Computed values

Formula  Symmetry  Case  Functional  Result
Bi12SnO20  I23  electrons  HSE06 + spin-orbit coupling  peak τ-scaled power factor σS²/τ at 300 K 6.5 ×10¹⁰ W/(m K² s); peak τ-scaled power factor σS²/τ at 600 K 15 ×10¹⁰ W/(m K² s); peak τ-scaled power factor σS²/τ at 900 K 21 ×10¹⁰ W/(m K² s)
Rb<sub>2</sub>Bi<sub>2</sub>NpS<sub>6</sub>  C2/m  -  r2SCAN+rVV10  magnitude of e²qQ/h at the Bi site 42.0 MHz; highest Bi NQR frequency 6.44 MHz
C<sub>12</sub>H<sub>12</sub>CoN<sub>2</sub>O<sub>6</sub>V<sub>2</sub>  P-1  -  r2SCAN+rVV10  separation of the two highest valence bands in the VBM spin channel 0.10 eV
ZnGe0.107Si0.893As2  I-42d  random alloy  HSE06  calculated E<sub>g</sub> (with SOC) 1.71 eV